Computed values

Task: estimate the GGA-PBEsol result for AgRhPbS4 [Imma].
Answer: unit cell volume (28 atoms) 578.4 Å³

Q: What does r²SCAN give for tetragonal InLa2Si3Zn4 [#115]?
A: The volume of the unit cell is 196.7 Å³ and the number of atoms in the cell is 10.